Simulation summary

According to HSE06+SOC, conduction electrons in MoBa3O6 (space group C2/m) has a Seebeck coefficient at 300 K (doping 1e+18 per cm³) of -499 μV/K, a Seebeck coefficient at 300 K (doping 1e+19 per cm³) of -305 μV/K, a Seebeck coefficient at 300 K (doping 1e+20 per cm³) of -149 μV/K and a Seebeck coefficient at 300 K (doping 1e+21 per cm³) of -62 μV/K.
At the HSE06+SOC level, holes in the valence band of Nb6Mg3O11 (space group P-3m1) shows a Seebeck coefficient at 300 K (doping 1e+18 per cm³) of 608 μV/K, a Seebeck coefficient at 300 K (doping 1e+19 per cm³) of 412 μV/K, a Seebeck coefficient at 300 K (doping 1e+20 per cm³) of 229 μV/K and a Seebeck coefficient at 300 K (doping 1e+21 per cm³) of 99 μV/K.
According to r2SCAN+SOC, conduction electrons in VBiSrO5 (space group P-1) has a Seebeck coefficient at 300 K (doping 1e+18 per cm³) of -687 μV/K, a Seebeck coefficient at 300 K (doping 1e+19 per cm³) of -489 μV/K, a Seebeck coefficient at 300 K (doping 1e+20 per cm³) of -293 μV/K and a Seebeck coefficient at 300 K (doping 1e+21 per cm³) of -115 μV/K.
According to HSE06+SOC, conduction electrons in Sn2Zr3S8 (space group C2/m) has a Seebeck coefficient at 300 K (doping 1e+18 per cm³) of -443 μV/K, a Seebeck coefficient at 300 K (doping 1e+19 per cm³) of -252 μV/K, a Seebeck coefficient at 300 K (doping 1e+20 per cm³) of -109 μV/K and a Seebeck coefficient at 300 K (doping 1e+21 per cm³) of -46 μV/K.
According to HSE06+SOC, conduction electrons in Ga3CuAs2Se2 (space group P-4m2) has a Seebeck coefficient at 300 K (doping 1e+18 per cm³) of -186 μV/K, a Seebeck coefficient at 300 K (doping 1e+19 per cm³) of -59 μV/K and a Seebeck coefficient at 300 K (doping 1e+20 per cm³) of -45 μV/K.
According to r2SCAN+SOC, conduction electrons in GaLiAs2O7 (space group C2) has a Seebeck coefficient at 300 K (doping 1e+18 per cm³) of -373 μV/K, a Seebeck coefficient at 300 K (doping 1e+19 per cm³) of -185 μV/K and a Seebeck coefficient at 300 K (doping 1e+20 per cm³) of -55 μV/K.
At the r2SCAN+SOC level, conduction electrons in SnBeAsP (space group I2_12_12_1) (remark: The undoped crystal's own electrons and holes change the coefficient by 10 μV/K or more up to 10¹⁸ per cm³ at 900 K, and the second set's often at heavier doping and lower temperature too. Those values hang on the gap, and on giving electrons and holes the same relaxation time. r2SCAN usually makes a gap too narrow. HSE06 gives these bands a gap of 1.33 eV) shows a Seebeck coefficient at 300 K (doping 1e+18 per cm³) of -448 μV/K, a Seebeck coefficient at 300 K (doping 1e+19 per cm³) of -255 μV/K, a Seebeck coefficient at 300 K (doping 1e+20 per cm³) of -96 μV/K and a Seebeck coefficient at 300 K (doping 1e+21 per cm³) of -43 μV/K.
At the r2SCAN+SOC level, holes in the valence band of TiHfSe4 (space group P2/m) (remark: The undoped crystal's own electrons and holes change the coefficient by 10 μV/K or more up to 10¹⁹ per cm³ at 300 K, up to 10²⁰ at 600 K and up to 10²⁰ at 900 K, and the second set's often at heavier doping and lower temperature too. Those values hang on the overlap, and on giving electrons and holes the same relaxation time. r2SCAN can close a real gap. HSE06 gives these bands a gap of 0.27 eV) shows a Seebeck coefficient at 300 K (doping 1e+18 per cm³) of 11 μV/K, a Seebeck coefficient at 300 K (doping 1e+19 per cm³) of 24 μV/K, a Seebeck coefficient at 300 K (doping 1e+20 per cm³) of 74 μV/K and a Seebeck coefficient at 300 K (doping 1e+21 per cm³) of 27 μV/K.